Computed values

Calculations on Fe2NiAu [P4mm] with r2SCAN yield a net moment m per formula unit of 6.58 Bohr magnetons. Calculations on Co3Al2 [I4/mmm] with PBEsol (remark: the magnetic order is undecided) yield a net magnetic moment of 2.61 μB/formula unit. With r2SCAN, we obtain for orthorhombic CePd2Si [Pnma, #62] a total spin moment of 0.00 μB/formula unit. With PBEsol, we obtain for GdNi2Al5 [C2/m] (remark: another spin order may be lower) a total magnetic moment of 7.03 μB/formula unit.